Calculated properties

## monoclinic Au5In2Ge2 [C2/m, #12]
r²SCAN results
volume of the conventional unit cell: 382.7 Å³
number of formula units Z: 2

## monoclinic CaV2O6 [C2/m, #12]
CHGNet 0.3.0 (machine-learned potential) results
unit-cell volume: 287.8 Å³
number of atoms in the cell: 18
volume per atom: 15.99 Å³

## tetragonal RbAgCdTe2 [I-4m2, #119]
r2SCAN+rVV10 results
unit cell volume: 316.0 Å³
number of formula units Z: 2
volume per atom: 31.60 Å³

## tetragonal ordered Hf0.5Ti0.5O2 [P-421m, #113]
LDA results
unit cell volume (12 atoms): 133.5 Å³

## TiSiO4 [Pmn21]
GGA-PBE results
volume of the conventional unit cell (Z = 2): 112.2 Å³

## orthorhombic Cd3S2Te [Imm2, #44]
MACE-MPA-0 (machine-learned potential) results
unit cell volume (12 atoms): 351.7 Å³

## monoclinic Lu2Hf2O7 [C2/m, #12]
r²SCAN results
unit cell volume (Z = 2): 343.4 Å³

## monoclinic ordered Rb0.5K0.5BiF4 [C2/m, #12]
BEEF-vdW results
volume of the conventional unit cell: 456.4 Å³
number of atoms in the cell: 24

## tetragonal Cs2PtH2 [I4/mmm, #139]
r2SCAN+SOC results
unit cell volume (10 atoms): 263.3 Å³

## orthorhombic YVO3 [Imma, #74]
r2SCAN+U results
volume of the unit cell: 227.2 Å³
number of formula units Z: 4

## monoclinic ZnCrO4 [P21/c, #14]
r²SCAN results
unit-cell volume: 306.2 Å³
number of atoms in the cell: 24

## tetragonal HfAsBi [P4/nmm, #129]
HSE results
unit-cell volume: 142.4 Å³
number of formula units Z: 2